PBEsol+DMFT gives Ta3Pd2 (I4/mmm) (ε_biax = -1% in the (001) plane) an electronic specific-heat coefficient γ of 8.615 mJ/(mol K²). r2SCAN meta-GGA gives Cu5Sn (C2) an energy above the hull (EAH) of 51 meV atom⁻¹, an atomisation energy per atom of 3.74 eV per atom, a total density of states (TDOS) at EF of 0.28 per eV per atom, a bare Sommerfeld coefficient of 4.02 mJ/(mol K²), a calculated density of 9.20 g/cm3 and a ΔHf (incl. SOC) of 0.052 eV per atom. r2SCAN meta-GGA gives Fe2CoRh8 (C2/m) an energy above the hull (EAH) of 57 meV atom⁻¹, an atomisation energy per atom of 5.27 eV per atom, a total density of states (TDOS) at EF of 0.99 per eV per atom, a bare Sommerfeld coefficient of 25.6 mJ/(mol K²) and a calculated density of 11.24 g/cm3. PBEsol+DMFT gives Co4In4Sn2BiSb (Pm) an electronic specific-heat coefficient γ of 30.98 mJ/(mol K²). r2SCAN meta-GGA gives LaNbRu (P4/nmm) an energy above the hull (EAH) of 87 meV atom⁻¹, an atomisation energy per atom of 5.76 eV per atom, a total density of states (TDOS) at EF of 1.00 per eV per atom, a bare Sommerfeld coefficient of 7.08 mJ/(mol K²) and a calculated density of 7.97 g/cm3. r2SCAN meta-GGA predicts that Na4Hf2Ge3O12 (R-3c) has a vibrational entropy S_vib at T = 50 K of 48 J/(mol K), a vibrational entropy S_vib at T = 100 K of 153 J/(mol K), a vibrational entropy S_vib at T = 200 K of 346 J/(mol K), a vibrational entropy S_vib at T = 298 K of 496 J/(mol K), a vibrational entropy S_vib at T = 600 K of 813 J/(mol K) and a vibrational entropy S_vib at T = 1000 K of 1067 J/(mol K). r2SCAN meta-GGA gives SrRu2Ge3 (Cmcm) an energy above the hull (EAH) of 108 meV atom⁻¹, an atomisation energy per atom of 4.72 eV per atom, a total density of states (TDOS) at EF of 0.42 per eV per atom, a bare Sommerfeld coefficient of 5.94 mJ/(mol K²) and a calculated density of 7.61 g/cm3. r2SCAN+U+rVV10 predicts that K4MnBr6 (R-3c) has an isochoric heat capacity CV at T = 50 K of 148 J/(mol K), an isochoric heat capacity CV at T = 100 K of 229 J/(mol K), an isochoric heat capacity CV at T = 200 K of 262 J/(mol K), an isochoric heat capacity CV at T = 298 K of 268 J/(mol K), an isochoric heat capacity CV at T = 600 K of 273 J/(mol K) and an isochoric heat capacity CV at T = 1000 K of 274 J/(mol K).